Simulation summary

1. NaAgAs [P6$_{3}$/mmc, No. 194]: PBE unit cell volume 120.6 Å³, number of formula units Z 2
2. Sr$_{7}$Sn$_{10}$As$_{12}$ [C2/m, No. 12]: r²SCAN+rVV10 unit cell volume (Z = 2) 1625 Å³, volume per atom 28.01 Å³